First-principles data

We ran r²SCAN on Zn2Ba3 in P4/mmm and found that its elastic constant (C11) is 35.5 GPa, its elastic constant (C12) is 7.3 GPa, its elastic constant (C13) is 8.5 GPa, its elastic constant (C33) is 29.6 GPa, its elastic constant (C44) is 11.1 GPa and its elastic constant (C66) is 11.9 GPa.
When Os2CeB2 in Fddd is calculated with r²SCAN, the elastic constant (C44) is 36.2 GPa, the elastic constant (C55) is 77.2 GPa and the elastic constant (C66) is 54.9 GPa.